* CuPt-ordered GaAlAs2 (R3m): r2SCAN Fröhlich polaron binding energy E_p (hole) 9 meV, electron polaron binding energy (Fröhlich model) 4 meV